Calculated properties

PET-MAD-S 1.6+D3(BJ) (machine-learned potential) predicts that C2H4Sb4 (space group Cc) has a unit cell volume (40 atoms) of 803.3 Å³ and a volume per atom of 20.08 Å³. PBEsol+U predicts that KCuF2 (space group R-3m) has a unit cell volume (hexagonal axes, Z = 3) of 247.4 Å³. DFT-PBEsol predicts that Ba2Cl3F (space group Pmc21) has a unit cell volume (12 atoms) of 303.3 Å³ and a volume per atom of 25.28 Å³. DFT-r2SCAN gives BiOF (space group P63mc) a unit cell volume (6 atoms) of 84.33 Å³ and a volume per atom of 14.05 Å³.